Task: estimate the DFT-r2SCAN result for RuMn$_3$Sc$_2$ (C2/m).
Answer: E$_{coh}$ per atom 4.28 eV per atom, density of states at the Fermi level 0.65 per eV per atom, unrenormalized Sommerfeld coefficient γ$_0$ 9.24 mJ/(mol K²) and density 6.03 g cm⁻³